DFT results

Q: What does r2SCAN+SOC give for electron carriers in Sn<sub>2</sub>S<sub>3</sub> (tin sulfide) in P2<sub>1</sub>/m (remark: The undoped crystal's own electrons and holes change the coefficient by 10 μV/K or more up to 10¹⁸ per cm³ at 600 K and up to 10¹⁹ at 900 K, and the second set's often at heavier doping and lower temperature too. Those values hang on the gap, and on giving electrons and holes the same relaxation time. r2SCAN usually makes a gap too narrow. HSE06 gives these bands a gap of 0.95 eV)?
A: The maximum PF/τ at 300 K with a Seebeck coefficient of at least 100 μV/K in magnitude is 11 ×10¹⁰ W/(m K² s).

Task: estimate the HSE06+SOC result for holes in CsCl-type SrO.
Answer: maximum power factor divided by relaxation time at 300 K 30 ×10¹⁰ W/(m K² s), maximum power factor divided by relaxation time at 600 K 83 ×10¹⁰ W/(m K² s) and maximum power factor divided by relaxation time at 900 K 120 ×10¹⁰ W/(m K² s)

Task: estimate the r2SCAN+SOC result for electrons in SrTa2O6 in P-31m.
Answer: maximum power factor divided by relaxation time at 300 K 12 ×10¹⁰ W/(m K² s), maximum power factor divided by relaxation time at 600 K 20 ×10¹⁰ W/(m K² s) and maximum power factor divided by relaxation time at 900 K 21 ×10¹⁰ W/(m K² s)

Task: estimate the r2SCAN+SOC result for electron carriers in Au<sub>7</sub>P<sub>10</sub>I in P-31m (remark: The undoped crystal's own electrons and holes change the coefficient by 10 μV/K or more up to 10¹⁸ per cm³ at 600 K and up to 10¹⁹ at 900 K, and the second set's often at heavier doping and lower temperature too. Those values hang on the gap, and on giving electrons and holes the same relaxation time. r2SCAN usually makes a gap too narrow. HSE06 gives these bands a gap of 0.83 eV).
Answer: maximum PF/τ at 300 K with a Seebeck coefficient of at least 100 μV/K in magnitude 3.1 ×10¹⁰ W/(m K² s) and maximum PF/τ at 600 K with a Seebeck coefficient of at least 100 μV/K in magnitude 11 ×10¹⁰ W/(m K² s)